Calculated properties

r²SCAN+rVV10 gives I4/mcm Zr<sub>2</sub>Ni(101) on an I4/mmm WSi<sub>2</sub>(101) substrate a work of separation W<sub>sep</sub> of 4.20 J m-2, a minimum distance across the interface d<sub>min</sub> of 2.27 Å and a contact potential difference Φ(Zr<sub>2</sub>Ni) − Φ(WSi<sub>2</sub>) of -1.57 eV. r²SCAN+SOC gives NdCuW2O8 in P-1 (remark: The undoped crystal's own electrons and holes change the coefficient by 10 μV/K or more up to 10¹⁸ per cm³ at 900 K, and the second set's often at heavier doping and lower temperature too. Those values hang on the gap, and on giving electrons and holes the same relaxation time. r2SCAN usually makes a gap too narrow. In the DFT code and without spin-orbit coupling, HSE06 gives these bands a gap of 2.52 eV) a 900 K conductivity-to-relaxation-time ratio (undoped) of 0.0016 ×10¹⁸ per Ω m s. r²SCAN+rVV10 gives Cs<sub>3</sub>CeAc<sub>2</sub>Te<sub>6</sub> in C2/m, #12 an E above hull of 3 meV/atom, a cohesive energy (E<sub>coh</sub>) of 4.19 eV per atom, a mass density of 5.48 g/cc and a formation energy E<sub>f</sub> calculated with spin–orbit coupling (SOC) of -1.737 eV per atom. r²SCAN+rVV10 gives Nb<sub>2</sub>Se in P4/nmm, #129 an imaginary part of the interband dielectric function at 0.5 eV of 57, an imaginary part of the interband dielectric function at 0.75 eV of 40, an imaginary part of the interband dielectric function at 1 eV of 41, an imaginary part of the interband dielectric function at 1.25 eV of 41, an imaginary part of the interband dielectric function at 1.5 eV of 28 and an imaginary part of the interband dielectric function at 2 eV of 18. r²SCAN predicts that BaAgGe in Pmma, #51 has a C<sub>abs</sub>/V of a small sphere in water (400–700 nm) of 16 μm²/μm³ and a C<sub>abs</sub>/V of a small sphere in water (700–1350 nm) of 9.1 μm²/μm³. HSE06 predicts that Ni3SiS4 in C2 has a calculated energy band gap of 1.02 eV. r²SCAN predicts that V7Ru5 in Cmmm has a total magnetic moment per atom of 0.17 μ_B/atom. r²SCAN gives Fr<sub>3</sub>CsPt<sub>2</sub>H<sub>4</sub> in Amm2, #38 (biaxially strained by +3% in the (100) plane, cell otherwise fixed) a strain energy of 4.810 meV/atom and an avg. in-plane stress (+ = tension) of 0.854 GPa. HSE06 gives Pb<sub>3</sub>SO<sub>4</sub>I<sub>2</sub> in Amm2, #38 an electron effective mass m* of 0.43 m₀. r²SCAN+rVV10 predicts that Th<sub>4</sub>GeSe<sub>2</sub>S in P2/m, #10 has a calculated SOC-corrected band gap of 0.00 eV. PBEsol gives Ni<sub>12</sub>Pt<sub>2</sub>Si<sub>7</sub> in P-6, #174 an incompressibility of 221 GPa. PBEsol gives A15 iron an electron-phonon mass enhancement parameter λ of minority-spin carriers of 0.20 and a transport EPC parameter in the minority spin channel of 0.19.